DFT results

| compound | symmetry | functional | ε1 at 633 nm | imaginary permittivity ε″ at 633 nm |
|---|---|---|---|---|
| Ba2RhIn | Amm2 | r2SCAN | -1.5 | 15 |
| La4Sb2PN2 | C2/m | r2SCAN+rVV10 | 7.6 | 3.8 |
| TiCo4Rh | F-43m | r2SCAN | -6.0 | 27 |
| CuZn4 | I4/m | r2SCAN | -27 | 24 |
| Ba2ZnAl4Si3 | P-4m2 | r2SCAN | -0.65 | 22 |
| Cu3Ag2Au3 | Immm | r2SCAN | -11 | 6.2 |
| EuCuAs | P6_3/mmc | r2SCAN | 17 | 10 |
| La6CO3N2 | C2/m | r2SCAN | 1.4 | 2.4 |